Simulation summary

According to MACE-MPA-0 (machine-learned potential), trigonal Be2HgZn3O6 [P3m1] has a volume of the conventional unit cell of 135.4 Å³ and a number of formula units Z of 1.
At the HSE06+D3 level, orthorhombic MgH2 [Cmce] shows a volume of the conventional unit cell of 123.6 Å³, a number of formula units Z of 4 and a volume per atom of 10.30 Å³.
At the SCAN+rVV10 level, tetragonal GaAlSe2 [I4/mcm] shows a volume of the conventional unit cell of 373.5 Å³ and a number of atoms in the cell of 16.
At the r2SCAN+rVV10 level, hexagonal C6H6N9Na3O3 [P-62c] shows a volume of the conventional unit cell of 572.9 Å³ and a number of formula units Z of 2.